galena (PbS) in Fm$\bar{3}$m was studied in Boltzmann equation in r²SCAN, where its mean phonon Γ/ω at 300 K (r2SCAN BTE) equals 14.06 %.

CoPt$_{2}$ in Immm was studied in r²SCAN, where its electronic DOS in a window of about ±0.2 eV centered on the Fermi energy equals 0.701 states/eV per atom, its Fermi velocity averaged over the Fermi surface equals 4.487 10⁵ m/s, its spin polarisation of the electronic states near the Fermi level equals -33.74 % and its largest single-site spin moment (m$_{max}$) equals 2.191 Bohr magnetons.